First-principles data

- LaAlSe2 (Pm): r2SCAN meta-GGA C_V at 50 K 33.6 J/(mol K), C_V at 100 K 67.2 J/(mol K), C_V at 200 K 88.8 J/(mol K), C_V at 298 K 94.4 J/(mol K), C_V at 600 K 98.4 J/(mol K), C_V at 1000 K 99.2 J/(mol K)